When Ti2Cu2Si2AsP (P4mm) is calculated with hybrid DFT (HSE06), the elastic constant C33 is 199.2 GPa, the elastic constant C44 is 84.36 GPa, the Poisson's ratio (Hill average) is 0.239, the longitudinal speed of sound in a polycrystal is 6.747 km/s, the transverse speed of sound in a polycrystal is 3.950 km/s and the elastic Debye temperature is 540.9 K.

We ran r²SCAN+rVV10 on dimorphite (As₄S₃) (#62) and found that its elastic constant C33 is 16.1 GPa, its elastic constant C44 is 8.7 GPa and its elastic constant C66 is 8.1 GPa.